{"formula": "TiMnSn", "sg": "P63/mmc", "xc": "DFT (r2SCAN)", "Fermi-level DOS including spin-orbit effects [per eV per atom]": 0.56}
{"formula": "Ga4 Sb2 Sn1 Te1", "sg": "Fmm2", "case": "+0.8% biaxial strain in the (001) plane", "xc": "Hartree-Fock", "strain energy per atom [meV/atom]": 1.205, "mean biaxial stress (tension positive) [GPa]": 0.787}